Calculated properties

compound  space group  theory  result
RbPtH2  Cmcm  HSEsol  unit-cell volume (Z = 4) 322.8 Å³
ScSnS3  R3  r²SCAN+rVV10  unit cell volume (hexagonal axes, Z = 6) 674.1 Å³
La2ScAl3O9  P-3m1  MACE-MPA-0 (machine-learned potential)  conventional cell volume 159.6 Å³; number of formula units Z 1
Ca2Pd2O5  P21/m  DFT (r2SCAN)  unit cell volume 219.8 Å³; number of atoms in the cell 18; volume per atom 12.21 Å³
CuBiSF2  Cmcm  mBEEF  unit cell volume (Z = 4) 372.5 Å³
Ga3Al2N2SbP2  Cm  PET-OMat-S (machine-learned potential)  conventional cell volume (20 atoms) 352.1 Å³; volume per atom 17.60 Å³
monoclinic silver telluride  -  DFT-PBEsol  cell volume (12 atoms) 274.4 Å³
Sc3Pd2Ag  P4/mmm  DFT (r2SCAN)  cell volume V (Z = 1) 111.6 Å³; volume per atom 18.61 Å³
DyTi2Ga4  I4/mmm  DFT-PBEsol  unit-cell volume (Z = 2) 240.0 Å³; volume per atom 17.14 Å³
argutite (germanium dioxide)  -  DFT-PBE  volume of the unit cell 59.50 Å³; number of atoms in the cell 6
Co2SbAsO2  P21  PET-MAD-S 1.6 (machine-learned potential)  volume of the unit cell (12 atoms) 150.0 Å³
Ga2Ge3N4  P21  DFT (r2SCAN)  unit cell volume (54 atoms) 745.2 Å³; volume per atom 13.80 Å³